formula, symmetry, case, method, result
HfPtSi, "F-43m, #216", "biaxially strained by +2.4% in the (001) plane, cell otherwise fixed", DFT-PBEsol, average nearest-neighbor distance 2.657 Å; shortest bond length from Hf to its first coordination sphere 2.657 Å; longest Hf bond length in the first coordination shell 2.657 Å
YTh2SiN5, Pna21, "gap: G0W0, wavelength: 589, thickness: 500", DFT-r2SCAN, computed EP at the smallest direct gap 0.01 eV